First-principles data

Within r2SCAN meta-GGA, Hf2MoIr (Fm-3m, cubic) is found to have a calculated E_gap with SO coupling of 0.00 eV. Within r2SCAN+rVV10, AlGaAs2(100) [P-4m2] [zincblende (110)] on Ge(110) [Fd-3m] is found to have a work of separation per unit area of 2.14 J m⁻², a shortest interfacial contact distance of 2.47 Å and an interface dipole potential step ΔV of -0.288 eV. SrTeCl6 (R-3, rhombohedral) was studied in HSE06 hybrid DFT, where its calculated band-gap energy equals 3.77 eV. Ba3Cu2Si4 (C2/m, monoclinic) was studied in r2SCAN meta-GGA, where its R(450 nm) equals 36 %, its R(550 nm) equals 34 %, its R(633 nm) equals 36 % and its R(650 nm) equals 38 %. Zr4Mn3Fe2Ni2Ru (Amm2, orthorhombic) was studied in r2SCAN meta-GGA, where its magnetization M equals 0.00 Bohr magnetons per atom. Within r2SCAN meta-GGA, the (1 0 1) facet of SCBO (SrCu2(BO3)2) (I4/mcm, tetragonal) (terminated by O over Cu, from the bulk band edges) is found to have a conduction band minimum below the vacuum level of 3.65 eV. Within r2SCAN+U, CrSbO4 (I41md) is found to have a shear modulus of 115 GPa and an elastic modulus of 294 GPa. Li2LaIrH8 (P-3, trigonal) was studied in r2SCAN meta-GGA, where its calculated minimum direct band gap with spin-orbit coupling equals 2.99 eV. 3R-niobium diselenide was studied in r2SCAN+rVV10, where its magnetisation μ0M equals 0.15 T and its spin polarisation P(EF) equals -70 %. Within HSE06 hybrid DFT, Ag2MgO4 (I41/a) is found to have a calculated band-gap energy of 2.38 eV. CaAg2GeS4 (I222, orthorhombic) was studied in DFT-LDA, where its VRH shear modulus G equals 15.00 GPa, its Hill-averaged Young's modulus equals 41.49 GPa, its ν_VRH equals 0.383, its longitudinal acoustic velocity (polycrystalline average) equals 4.109 km/s, its transverse acoustic velocity vT in polycrystalline form equals 1.792 km/s and its θD from the mean sound velocity equals 220.9 K. C6H10CoN2O8 (C2/c) was studied in r2SCAN+U+rVV10, where its magnetization M equals 0.00 Bohr magnetons per atom. Within r2SCAN meta-GGA, Pt2Si (I4/mmm) is found to have a √⟨v_F²⟩ of 11.64 10⁵ m/s, an a-axis plasma frequency of 6.21 eV, an ωp,b of 6.21 eV and an unscreened plasma frequency along c of 9.22 eV. Y3Pd2Ga3Ge (P-62m) was studied in r2SCAN meta-GGA (remark: metallic, and in good metals electrons carry most of the heat), where its B/G equals 2.02, its longitudinal wave velocity equals 4.69 km/s, its transverse sound velocity equals 2.56 km/s, its Debye-averaged speed of sound equals 2.86 km/s, its Debye temperature (ΘD) equals 313 K and its amorphous limit of the lattice thermal conductivity equals 0.74 W/m-K. Within r2SCAN meta-GGA, ordered CaMg0.75Zn0.25 (P4/mmm, tetragonal) is found to have a formation enthalpy of -0.11 eV atom⁻¹. NiPd6Zn2 (P42/mnm, tetragonal) was studied in r2SCAN meta-GGA, where its Ni–Pd nearest-neighbor distance equals 2.53 Å and its Pd–Zn nearest-neighbor distance equals 2.61 Å.